Simulation summary

formula & symmetry & theory & result \\
\hline
MgPt$_{7}$Ge$_{2}$Bi$_{2}$ & I4/mmm & r²SCAN & V$_{zz}$(Mg) -0.28 ×10²¹ V/m²; η of the EFG at Mg 0.00; magnitude of the Mg quadrupole coupling constant 1.33 MHz; highest NQR transition frequency for Mg 0.400 MHz; V$_{zz}$(Ge) -9.36 ×10²¹ V/m²; η of the EFG at Ge 0.00 \\
Li5Si2As4 & C2/m & r²SCAN & V$_{zz}$(Si) -1.95 ×10²¹ V/m²; η of the EFG at Si 0.07 \\
Ba2Pt4GaSn3 & P-4m2 & r²SCAN & V$_{zz}$(Ba) -1.22 ×10²¹ V/m²; magnitude of the Ba quadrupole coupling constant 6.95 MHz; highest NQR transition frequency for Ba 3.49 MHz; V$_{zz}$(Ga) 0.39 ×10²¹ V/m²; η of the EFG at Ga 0.00 \\
Au3GeBi & Imma & r²SCAN & V$_{zz}$(Ge) -4.05 ×10²¹ V/m²; η of the EFG at Ge 0.33; magnitude of the Ge quadrupole coupling constant 19.2 MHz; highest NQR transition frequency for Ge 3.17 MHz; V$_{zz}$(Bi) -3.66 ×10²¹ V/m²; η of the EFG at Bi 0.27 \\
MgPd$_{6}$Zn & P4/mmm & r²SCAN & V$_{zz}$(Mg) -0.07 ×10²¹ V/m²; η of the EFG at Mg 0.00; magnitude of the Mg quadrupole coupling constant 0.355 MHz; highest NQR transition frequency for Mg 0.107 MHz; V$_{zz}$(Zn) 0.17 ×10²¹ V/m²; η of the EFG at Zn 0.00 \\
ScTi$_{2}$GaN & P4/mmm & r²SCAN & V$_{zz}$(N) 0.94 ×10²¹ V/m²; η of the EFG at N 0.58; magnitude of the N quadrupole coupling constant 0.463 MHz; highest NQR transition frequency for N 0.413 MHz \\
C$_{24}$H$_{24}$FeN$_{6}$O$_{2}$S$_{2}$ & P$\bar{1}$ & r2SCAN+rVV10 & V$_{zz}$(S) 20.5 ×10²¹ V/m²; η of the EFG at S 0.00; magnitude of the S quadrupole coupling constant 34.3 MHz; highest NQR transition frequency for S 17.2 MHz \\
TaV$_{5}$C$_{6}$ & C2/m & r²SCAN & V$_{zz}$(Ta) -1.34 ×10²¹ V/m²; η of the EFG at Ta 0.23; magnitude of the Ta quadrupole coupling constant 103 MHz; highest NQR transition frequency for Ta 21.9 MHz \\
Sc$_{4}$ZrZn & P4/mmm & r²SCAN & V$_{zz}$(Zr) 2.74 ×10²¹ V/m²; η of the EFG at Zr 0.00; magnitude of the Zr quadrupole coupling constant 11.7 MHz; highest NQR transition frequency for Zr 3.50 MHz; V$_{zz}$(Zn) 0.10 ×10²¹ V/m²; η of the EFG at Zn 0.00 \\
Sr$_{2}$CoSbO$_{6}$ & I4/mmm & r2SCAN+U & V$_{zz}$(Sr) -1.14 ×10²¹ V/m²; η of the EFG at Sr 0.00; magnitude of the Sr quadrupole coupling constant 8.41 MHz; highest NQR transition frequency for Sr 1.40 MHz; V$_{zz}$(Co) 14.2 ×10²¹ V/m²; η of the EFG at Co 0.00 \\
LiFeSi2O6 & C2/c & r2SCAN+U & V$_{zz}$(Si) -2.19 ×10²¹ V/m²; η of the EFG at Si 0.35 \\
Ti$_{2}$Ni & Fd$\bar{3}$m & r²SCAN & V$_{zz}$(Ni) 3.24 ×10²¹ V/m²; η of the EFG at Ni 0.00; magnitude of the Ni quadrupole coupling constant 12.7 MHz; highest NQR transition frequency for Ni 6.35 MHz \\